Calculations on 2H-MoSSe (P6_3mc, #186) with r2SCAN+rVV10 yield a volume of the unit cell of 114.1 Å³, a number of formula units Z of 2 and a volume per atom of 19.02 Å³.
With DFT (r2SCAN), we obtain for La3NiSn3 (C2/m) a cell volume of 790.2 Å³ and a number of formula units Z of 4.
Calculations on BaYPd2Ga2 (P-3m1) with PET-MAD-S 1.6 (machine-learned potential) yield a unit cell volume (6 atoms) of 140.2 Å³.
With DFT-LDA, we obtain for BSb (boron antimonide) (P3m1, #156) a volume of the conventional unit cell of 68.63 Å³, a number of formula units Z of 2 and a volume per atom of 17.16 Å³.
Calculations on beta-silicon carbide with DFT (r2SCAN) yield a cell volume V (8 atoms) of 83.20 Å³.
Calculations on Cs2SiCl3F3 (Fmm2, #42) with DFT (PBEsol) yield a conventional cell volume of 924.9 Å³ and a number of formula units Z of 4.
With DFT-LDA, we obtain for Ag2TeF6 (R-3) (remark: doubtful: it relaxed to a cell whose proportions differ from the given one's by over 8%) a unit-cell volume (hexagonal axes, 27 atoms) of 367.4 Å³ and a volume per atom of 13.61 Å³.
With r2SCAN+U, we obtain for TiW2O6 (Cmmm, #65) a unit cell volume of 211.7 Å³ and a number of atoms in the cell of 18.
With PET-OMat-S+D3(BJ) (machine-learned potential), we obtain for Ag2CuPS4 (Aem2, #39) a unit-cell volume (32 atoms) of 620.3 Å³ and a volume per atom of 19.38 Å³.
Calculations on Ba15TiP48 (P1) with r2SCAN+rVV10 yield a unit cell volume (Z = 1) of 1583 Å³ and a volume per atom of 24.73 Å³.
With rev-vdW-DF2, we obtain for Zr2PtS2Se4 (P3m1, #156) a unit cell volume of 205.2 Å³ and a number of formula units Z of 1.
Calculations on Cd2HgZn3Te6 (P31m) with DFT-LDA yield a cell volume (Z = 1) of 366.7 Å³.
With r2SCAN+D4, we obtain for La2SeSCl2 (Pmn2_1, #31) a unit cell volume of 293.8 Å³, a number of atoms in the cell of 12 and a volume per atom of 24.48 Å³.
With DFT (PBEsol), we obtain for Sr2YBiO2Te3 (Cm, #8) a unit cell volume (18 atoms) of 485.2 Å³.
Calculations on CdZn4S4Se (I-4m2) with hybrid DFT (HSE06) yield a unit-cell volume of 432.3 Å³ and a number of atoms in the cell of 20.
With SOGGA11, we obtain for Cd4SSe2Te (R3m, #160) a unit-cell volume (hexagonal axes) of 565.2 Å³ and a number of formula units Z of 3.
Calculations on C11b Cr2Al (I4/mmm, #139) with DFT (PBEsol) yield a unit-cell volume (6 atoms) of 73.48 Å³ and a volume per atom of 12.25 Å³.
With r2SCAN+rVV10, we obtain for Rb2LiPaTe4 (P2/m, #10) a volume of the conventional unit cell of 289.4 Å³ and a number of atoms in the cell of 8.
Calculations on Sc2HfSe4 (Cmmm) with DFT (r2SCAN) yield a unit cell volume (14 atoms) of 314.9 Å³.
Calculations on SrHCl3 (P2_1/c, #14) with DFT (r2SCAN) yield a volume of the unit cell (Z = 4) of 478.8 Å³ and a volume per atom of 23.94 Å³.
With SCAN+rVV10, we obtain for SbSeI (antimony selenoiodide) (P6_3mc, #186) a unit cell volume (Z = 2) of 198.1 Å³.
With MACE-MPA-0 (machine-learned potential), we obtain for Cd2Mn3SSe4 (R3m, #160) (remark: not the ground state) a volume of the unit cell (hexagonal axes) of 815.8 Å³ and a number of formula units Z of 3.
With hybrid DFT (HSE06), we obtain for CrAg3Te4 (P-43m, #215) a unit cell volume of 278.2 Å³, a number of atoms in the cell of 8 and a volume per atom of 34.77 Å³.
Calculations on GdZn2 (P6/mmm) with DFT (PBE) yield a unit cell volume (3 atoms) of 62.49 Å³.